Formula & Symmetry & Case & Functional & Effective volume of one added nitrogen atom [Å³] \\
\hline
Ga4SnSb2Te & I-42m & interstitial N & r2SCAN+rVV10 & 18.4 \\